DFT results

* Mn2Ti3Nb(PO4)6 (R3): r2SCAN+U pressure derivative of the band gap -20.9 meV/GPa, calculated ∂E_g/∂(ln V) 2.73 eV, calculated dE_g^dir/d ln V 2.74 eV, d ln μ/d ln V of the magnetic moment μ 0.10, bulk modulus (K) 131 GPa
* SiO2 (C2221): r²SCAN pressure derivative of the band gap 118 meV/GPa, calculated ∂E_g/∂(ln V) -2.18 eV, calculated dE_g^dir/d ln V -1.92 eV, bulk modulus (K) 18.5 GPa [experimental value: SiO2 (amorphous, fused quartz): bulk modulus 36.4 GPa (ultrasonic)]